Calculated properties

Task: estimate the r2SCAN+rVV10 with HSE06 band edges result for a Ga antisite on the Se site in BaGa2Se4 (No. 66) (Wyckoff position 8k (0.25, 0.25, 0.16)) (remark: further charges may be stable).
Answer: transition level above valence band (0/-1) 2.08 eV and transition level below conduction band (0/-1) 0.73 eV

Q: What does DD-RSH-CAM give for a H interstitial defect in alpha-TiNBr (No. 59)?
A: The transition level above valence band (+1/0) is 2.18 eV and the transition level below conduction band (+1/0) is 0.01 eV.

Task: estimate the DFT-HSE06 result for Cu-site Nd in CuScS2 (No. 156) (remark: further charges may be stable; 4f levels left out).
Answer: transition level above valence band (+2/+1) 1.36 eV and transition level below conduction band (+2/+1) 0.53 eV

Task: estimate the DFT-HSE06 result for vanadium-site Si in V2WO8 (No. 8) (Wyck. 2a, frac. coords. 0.38 0 0.21) (remark: further charges may be stable).
Answer: transition level above valence band (+2/-1) 1.70 eV and transition level below conduction band (+2/-1) 0.96 eV

Q: What does DD-RSH-CAM give for O vacancy in HfTiO4 (I41/a) (remark: further charges may be stable)?
A: The transition level above valence band (+2/+1) is 3.97 eV, the transition level below conduction band (+2/+1) is 1.99 eV, the transition level above valence band (+1/0) is 4.77 eV and the transition level below conduction band (+1/0) is 1.19 eV.

Q: What does DD-RSH-CAM give for an O-site vacancy in gahnite (ZnAl2O4) (remark: further charges may be stable)?
A: The transition level above valence band (+2/+1) is 4.29 eV, the transition level below conduction band (+2/+1) is 3.62 eV, the transition level above valence band (+1/0) is 4.62 eV and the transition level below conduction band (+1/0) is 3.30 eV.

Q: What does r2SCAN with HSE06 band edges give for a Sb-site vacancy in MgAgSb (No. 120) (remark: further charges may be stable)?
A: The transition level above valence band (+1/0) is 0.29 eV and the transition level below conduction band (+1/0) is 0.00 eV.

Task: estimate the DFT-HSE06 result for a Cu-site vacancy in La3Cu3Bi4 (No. 220).
Answer: transition level above valence band (0/-1) 0.01 eV and transition level below conduction band (0/-1) 0.52 eV

Task: estimate the DFT-HSE06 result for Y-site Ni in zircon-type YPO4.
Answer: transition level above valence band (-2/-3) 7.78 eV and transition level below conduction band (-2/-3) 0.05 eV

Task: estimate the r2SCAN with HSE06 band edges result for Si-site Al in BaCa2Si3O9 (No. 2) (2i site at (0.38, 0.4, 0.78)) (remark: further charges may be stable).
Answer: transition level above valence band (0/-1) 1.68 eV and transition level below conduction band (0/-1) 4.83 eV

Task: estimate the r2SCAN+rVV10 with HSE06 band edges result for a F-site vacancy in AsSF (No. 11) (remark: further charges may be stable).
Answer: transition level above valence band (+1/0) 1.23 eV, transition level below conduction band (+1/0) 2.22 eV, transition level above valence band (0/-1) 2.30 eV and transition level below conduction band (0/-1) 1.15 eV

Task: estimate the DFT-r2SCAN result for a N antisite on the B site next to a H interstitial defect in h-BN (No. 194) (remark: at or just beyond a band edge in HSE06).
Answer: transition level above valence band (+2/+1) -0.65 eV